At the r2SCAN meta-GGA level, Pd4Au2Sn (P1) shows an energy above the convex hull of 47 meV atom⁻¹, an E_coh of 4.07 eV/atom, an electronic density of states at the Fermi level N(EF) of 0.32 per eV per atom, a γ_band of 5.18 mJ/(mol K²), a crystallographic density Dx of 13.58 g/cm^3 and a formation energy per atom including spin-orbit coupling of -0.284 eV/atom.
At the r2SCAN meta-GGA level, tetragonal tantalum rhodium silicide Ta4RhSi (#124) shows an energy above the convex hull of 98 meV atom⁻¹, an E_coh of 7.41 eV/atom, an electronic density of states at the Fermi level N(EF) of 1.01 per eV per atom, a γ_band of 14.28 mJ/(mol K²), a crystallographic density Dx of 14.25 g/cm^3 and a formation energy per atom including spin-orbit coupling of -0.440 eV/atom.
According to r2SCAN meta-GGA, CsCo2P2 (I4/mmm) has an energy above the convex hull of 0.0 meV atom⁻¹, an E_coh of 3.95 eV/atom, an electronic density of states at the Fermi level N(EF) of 0.36 per eV per atom, a γ_band of 4.25 mJ/(mol K²) and a crystallographic density Dx of 5.28 g/cm^3.
At the r2SCAN meta-GGA level, Ag6AuIn (P-6m2) shows an energy above the convex hull of 20 meV atom⁻¹, an E_coh of 2.93 eV/atom, an electronic density of states at the Fermi level N(EF) of 0.23 per eV per atom, a γ_band of 4.32 mJ/(mol K²), a crystallographic density Dx of 11.18 g/cm^3 and a formation energy per atom including spin-orbit coupling of -0.053 eV/atom.
At the r2SCAN meta-GGA level, tetragonal Nb-V-Mo compound Nb2VMo3 (#123) shows an energy above the convex hull of 29 meV atom⁻¹, an E_coh of 5.84 eV/atom, an electronic density of states at the Fermi level N(EF) of 0.61 per eV per atom, a γ_band of 8.70 mJ/(mol K²) and a crystallographic density Dx of 9.13 g/cm^3.
At the r2SCAN meta-GGA level, orthorhombic titanium platinum nitride Ti4PtN2 (#63) shows an energy above the convex hull of 50 meV atom⁻¹, an E_coh of 6.33 eV/atom, an electronic density of states at the Fermi level N(EF) of 0.55 per eV per atom, a γ_band of 9.10 mJ/(mol K²), a crystallographic density Dx of 7.86 g/cm^3 and a formation energy per atom including spin-orbit coupling of -1.478 eV/atom.
According to r2SCAN meta-GGA, orthorhombic Mg-Pt-Ag compound Mg6PtAg5 (#65) has an energy above the convex hull of 3 meV atom⁻¹, an E_coh of 2.86 eV/atom, an electronic density of states at the Fermi level N(EF) of 0.30 per eV per atom, a γ_band of 8.4 mJ/(mol K²), a crystallographic density Dx of 6.94 g/cm^3 and a formation energy per atom including spin-orbit coupling of -0.326 eV/atom.
According to r2SCAN meta-GGA, orthorhombic zirconium copper boride ZrCuB (#63) has an energy above the convex hull of 37 meV atom⁻¹, an E_coh of 5.84 eV/atom, an electronic density of states at the Fermi level N(EF) of 0.27 per eV per atom, a γ_band of 1.89 mJ/(mol K²) and a crystallographic density Dx of 7.16 g/cm^3.
When RhSbSe (pyrite type, P213) is measured, the density is 8.56 g/cm³ (298 K, ordered, X-ray density). According to r2SCAN meta-GGA, RhSbSe (Pmn21) has an energy above the convex hull of 13 meV atom⁻¹, an E_coh of 4.13 eV/atom, an electronic density of states at the Fermi level N(EF) of 0.06 per eV per atom, a γ_band of 0.45 mJ/(mol K²), a crystallographic density Dx of 8.09 g/cm^3 and a formation energy per atom including spin-orbit coupling of -0.620 eV/atom.
According to r2SCAN meta-GGA, orthorhombic Mg-Ir-In compound Mg3Ir2In (#65) has an energy above the convex hull of 101 meV atom⁻¹, an E_coh of 3.92 eV/atom, an electronic density of states at the Fermi level N(EF) of 0.28 per eV per atom, a γ_band of 3.90 mJ/(mol K²), a crystallographic density Dx of 9.59 g/cm^3 and a formation energy per atom including spin-orbit coupling of -0.273 eV/atom.
At the r2SCAN meta-GGA level, tetragonal lanthanum cobalt zinc germanide La2Co3ZnGe4 (#115) shows an energy above the convex hull of 49 meV atom⁻¹, an E_coh of 4.40 eV/atom, an electronic density of states at the Fermi level N(EF) of 0.62 per eV per atom, a γ_band of 14.5 mJ/(mol K²) and a crystallographic density Dx of 7.61 g/cm^3.
At the r2SCAN meta-GGA level, monoclinic La-Ni-In compound La2Ni2In3 (#12) shows an energy above the convex hull of 74 meV atom⁻¹, an E_coh of 3.94 eV/atom, an electronic density of states at the Fermi level N(EF) of 0.70 per eV per atom, a γ_band of 11.48 mJ/(mol K²) and a crystallographic density Dx of 7.78 g/cm^3.
At the r2SCAN meta-GGA level, orthorhombic Ta-Fe-Ru-Ir compound TaFeRuIr (#47) shows an energy above the convex hull of 70 meV atom⁻¹, an E_coh of 6.88 eV/atom, an electronic density of states at the Fermi level N(EF) of 0.59 per eV per atom, a γ_band of 5.56 mJ/(mol K²), a crystallographic density Dx of 15.31 g/cm^3 and a formation energy per atom including spin-orbit coupling of -0.377 eV/atom.
At the r2SCAN+U level, A-site-ordered perovskite NaCu3Ru4O12 shows an energy above the convex hull of 5 meV atom⁻¹, an electronic density of states at the Fermi level N(EF) of 0.26 per eV per atom, a γ_band of 12.0 mJ/(mol K²) and a crystallographic density Dx of 6.65 g/cm^3.
According to r2SCAN+rVV10, orthorhombic Cs-Li-Tl-Bi compound Cs2LiTlBi2 (#72) has an energy above the convex hull of 12 meV atom⁻¹, an E_coh of 2.25 eV/atom, an electronic density of states at the Fermi level N(EF) of 0.06 per eV per atom, a γ_band of 0.84 mJ/(mol K²), a crystallographic density Dx of 6.37 g/cm^3 and a formation energy per atom including spin-orbit coupling of -0.497 eV/atom.
At the r2SCAN+rVV10 level, orthorhombic Co2TeSeBr2 (#25) shows an energy above the convex hull of 139 meV atom⁻¹, an E_coh of 3.34 eV/atom, an electronic density of states at the Fermi level N(EF) of 0.16 per eV per atom, a γ_band of 2.28 mJ/(mol K²), a crystallographic density Dx of 6.08 g/cm^3 and a formation energy per atom including spin-orbit coupling of -0.311 eV/atom.
According to r2SCAN meta-GGA, monoclinic Cr-Pd-Pt compound Cr2PdPt6 (#12) has an energy above the convex hull of 40 meV atom⁻¹, an E_coh of 5.28 eV/atom, an electronic density of states at the Fermi level N(EF) of 1.14 per eV per atom, a γ_band of 24.21 mJ/(mol K²), a crystallographic density Dx of 17.17 g/cm^3 and a formation energy per atom including spin-orbit coupling of -0.250 eV/atom.
At the r2SCAN+rVV10 level, monoclinic potassium cadmium plutonium bromide KCdPu2Br8 (#10) shows an energy above the convex hull of 99 meV atom⁻¹, an E_coh of 3.46 eV/atom, an electronic density of states at the Fermi level N(EF) of 0.52 per eV per atom, a γ_band of 14.8 mJ/(mol K²), a crystallographic density Dx of 5.17 g/cm^3 and a formation energy per atom including spin-orbit coupling of -1.631 eV/atom.
According to r2SCAN+U, trigonal strontium manganese molybdenum oxide Sr3Mn2MoO9 (#164) has an energy above the convex hull of 9 meV atom⁻¹, an electronic density of states at the Fermi level N(EF) of 0.03 per eV per atom, a γ_band of 1.1 mJ/(mol K²) and a crystallographic density Dx of 5.56 g/cm^3.
At the r2SCAN+rVV10 level, AgHf4Te8 (F-43m) shows an energy above the convex hull of 67 meV atom⁻¹, an E_coh of 4.68 eV/atom, an electronic density of states at the Fermi level N(EF) of 0.35 per eV per atom, a γ_band of 10.8 mJ/(mol K²), a crystallographic density Dx of 7.68 g/cm^3 and a formation energy per atom including spin-orbit coupling of -0.830 eV/atom.
According to r2SCAN meta-GGA, cubic Fe-Ir-Al compound FeIrAl2 (#225) has an energy above the convex hull of 40 meV atom⁻¹, an E_coh of 5.38 eV/atom, an electronic density of states at the Fermi level N(EF) of 0.57 per eV per atom, a γ_band of 5.40 mJ/(mol K²), a crystallographic density Dx of 9.87 g/cm^3 and a formation energy per atom including spin-orbit coupling of -0.630 eV/atom.
According to r2SCAN+rVV10, trigonal barium cadmium bismuth antimonide BaCd2BiSb (#156) has an energy above the convex hull of 3 meV atom⁻¹, an E_coh of 2.65 eV/atom, an electronic density of states at the Fermi level N(EF) of 0.018 per eV per atom, a γ_band of 0.20 mJ/(mol K²), a crystallographic density Dx of 6.96 g/cm^3 and a formation energy per atom including spin-orbit coupling of -0.603 eV/atom.
At the r2SCAN meta-GGA level, orthorhombic Nd-Ag-Sn compound Nd3Ag4Sn4 (#71) (remark: 4f levels left out) shows an energy above the convex hull of 0.0 meV atom⁻¹, an electronic density of states at the Fermi level N(EF) of 0.20 per eV per atom, a γ_band of 5.3 mJ/(mol K²), a crystallographic density Dx of 8.31 g/cm^3 and a formation energy per atom including spin-orbit coupling of -0.608 eV/atom.
According to r2SCAN meta-GGA, tetragonal Y-Ir-Sn compound YIr4Sn6 (#121) has an energy above the convex hull of 13 meV atom⁻¹, an E_coh of 5.20 eV/atom, an electronic density of states at the Fermi level N(EF) of 0.32 per eV per atom, a γ_band of 8.4 mJ/(mol K²), a crystallographic density Dx of 11.04 g/cm^3 and a formation energy per atom including spin-orbit coupling of -0.434 eV/atom.
According to r2SCAN meta-GGA, hexagonal tantalum vanadium gallium carbide TaVGaC (#186) has an energy above the convex hull of 20 meV atom⁻¹, an E_coh of 6.33 eV/atom, an electronic density of states at the Fermi level N(EF) of 0.45 per eV per atom, a γ_band of 4.20 mJ/(mol K²), a crystallographic density Dx of 9.98 g/cm^3 and a formation energy per atom including spin-orbit coupling of -0.565 eV/atom.
According to r2SCAN meta-GGA, tetragonal Sr-Ca-La-Co compound SrCaLa2Co (#123) has an energy above the convex hull of 93 meV atom⁻¹, an E_coh of 3.24 eV/atom, an electronic density of states at the Fermi level N(EF) of 0.80 per eV per atom, a γ_band of 9.40 mJ/(mol K²) and a crystallographic density Dx of 4.34 g/cm^3.
According to r2SCAN+rVV10, trigonal AgSb4Te7 (#164) has an energy above the convex hull of 0.0 meV atom⁻¹, an E_coh of 2.78 eV/atom, an electronic density of states at the Fermi level N(EF) of 0.35 per eV per atom, a γ_band of 10.0 mJ/(mol K²), a crystallographic density Dx of 6.61 g/cm^3 and a formation energy per atom including spin-orbit coupling of -0.112 eV/atom.
At the r2SCAN+rVV10 level, orthorhombic Sr5Ge2Bi2 (#64) shows an energy above the convex hull of 75 meV atom⁻¹, an E_coh of 3.42 eV/atom, an electronic density of states at the Fermi level N(EF) of 0.15 per eV per atom, a γ_band of 3.24 mJ/(mol K²), a crystallographic density Dx of 5.33 g/cm^3 and a formation energy per atom including spin-orbit coupling of -0.872 eV/atom.
According to r2SCAN meta-GGA, cubic Zr-Mn-Rh-Ir compound ZrMnRhIr (#216) has an energy above the convex hull of 5 meV atom⁻¹, an E_coh of 6.14 eV/atom, an electronic density of states at the Fermi level N(EF) of 0.26 per eV per atom, a γ_band of 2.44 mJ/(mol K²), a crystallographic density Dx of 11.43 g/cm^3 and a formation energy per atom including spin-orbit coupling of -0.757 eV/atom.
According to r2SCAN meta-GGA, hexagonal Y4ZnC2S (#187) has an energy above the convex hull of 79 meV atom⁻¹, an E_coh of 5.43 eV/atom, an electronic density of states at the Fermi level N(EF) of 0.13 per eV per atom, a γ_band of 2.48 mJ/(mol K²) and a crystallographic density Dx of 4.89 g/cm^3.
Experimentally, TiS (rhombohedral, high temperature form) has a density of 4.5 g/cm³. According to r2SCAN meta-GGA, hexagonal titanium sulfide TiS (#187) has an energy above the convex hull of 0.0 meV atom⁻¹, an E_coh of 5.47 eV/atom, an electronic density of states at the Fermi level N(EF) of 0.15 per eV per atom, a γ_band of 0.68 mJ/(mol K²) and a crystallographic density Dx of 4.47 g/cm^3.
At the r2SCAN meta-GGA level, monoclinic Ag-Zn compound AgZn (#8) shows an energy above the convex hull of 12 meV atom⁻¹, an E_coh of 2.21 eV/atom, an electronic density of states at the Fermi level N(EF) of 0.22 per eV per atom, a γ_band of 1.04 mJ/(mol K²) and a crystallographic density Dx of 9.25 g/cm^3.